Computed values

Formula	Space group	Method	Energy above hull [meV/atom]	States at Fermi level [per eV per atom]	Unenhanced Sommerfeld coefficient [mJ/(mol K²)]	Density [g/cm³]
orthorhombic Pr2Sc3Si4	Pnma	DFT (r2SCAN)	0.0	0.79	16.83	4.50